Simulation summary

PbSiF6 [R-3m]
functional: r²SCAN+rVV10
unit cell volume (hexagonal axes, 24 atoms): 283.9 Å³

Rb3Pm3ThSe8 [R-3m]
functional: r²SCAN+rVV10
cell volume V (hexagonal axes): 1526 Å³
number of formula units Z: 3